Simulation summary

tetragonal Sr2MgAg3Zn4 in P-4m2, #115 by r2SCAN => elastic modulus c11 63.1 GPa, elastic modulus c12 38.2 GPa, elastic modulus c13 49.3 GPa, elastic modulus c33 74.9 GPa, elastic modulus c44 20.2 GPa, elastic modulus c66 15.1 GPa
C28H12F4N4O2S2 in P-1 by r²SCAN+rVV10 => elastic modulus c44 7.9 GPa, elastic modulus c55 8.0 GPa, elastic modulus c66 4.8 GPa, elastic modulus c14 1.5 GPa, elastic modulus c15 -2.4 GPa, elastic modulus c16 0.9 GPa
triclinic Fe2GeO5 in P-1, #2 by r²SCAN+U => elastic modulus c44 67.9 GPa, elastic modulus c55 94.9 GPa, elastic modulus c66 58.9 GPa, elastic modulus c14 5.0 GPa, elastic modulus c15 -14.1 GPa, elastic modulus c16 -7.4 GPa
rhombohedral MgInTe2 in R-3m, #166 by r²SCAN+rVV10 => elastic modulus c11 83.1 GPa, elastic modulus c12 29.9 GPa, elastic modulus c13 34.2 GPa, elastic modulus c33 85.4 GPa, elastic modulus c44 34.1 GPa, elastic modulus c14 7.3 GPa
orthorhombic Ga3Al in Cmmm, #65 by r2SCAN (remark: elastically unstable) => elastic modulus c11 71.7 GPa, elastic modulus c12 62.1 GPa, elastic modulus c13 61.1 GPa, elastic modulus c22 70.3 GPa, elastic modulus c23 62.8 GPa, elastic modulus c33 70.8 GPa
tetragonal Sc2ZrSb3 in I4/mmm, #139 by r²SCAN+rVV10 => elastic modulus c11 140 GPa, elastic modulus c12 80.8 GPa, elastic modulus c13 24.8 GPa, elastic modulus c33 194 GPa, elastic modulus c44 29.9 GPa, elastic modulus c66 85.0 GPa
cubic V3Zn3C in Fd-3m, #227 by r2SCAN => elastic modulus c11 320 GPa, elastic modulus c12 105 GPa, elastic modulus c44 114 GPa
monoclinic CrBr2 in C2/m, #12 by r²SCAN+U+rVV10 => elastic modulus c46 3.4 GPa
tetragonal Y3Pt12Al in P4/mmm, #123 by r2SCAN => elastic modulus c11 269 GPa, elastic modulus c12 160 GPa, elastic modulus c13 161 GPa, elastic modulus c33 274 GPa, elastic modulus c44 91.6 GPa, elastic modulus c66 84.6 GPa
Y2Fe2Ir3B4 in Fmmm by r2SCAN => elastic modulus c11 390 GPa, elastic modulus c12 126 GPa, elastic modulus c13 123 GPa, elastic modulus c22 250 GPa, elastic modulus c23 190 GPa, elastic modulus c33 266 GPa
triclinic C8H12FNO4S in P-1, #2 by r²SCAN+rVV10 => elastic modulus c44 8.3 GPa, elastic modulus c55 7.6 GPa, elastic modulus c66 4.1 GPa, elastic modulus c14 0.8 GPa, elastic modulus c15 -3.7 GPa, elastic modulus c16 -1.5 GPa
orthorhombic KAs in P2_12_12_1, #19 by r²SCAN+rVV10 => elastic modulus c11 42.2 GPa, elastic modulus c12 12.3 GPa, elastic modulus c13 13.5 GPa, elastic modulus c22 31.7 GPa, elastic modulus c23 11.2 GPa, elastic modulus c33 35.6 GPa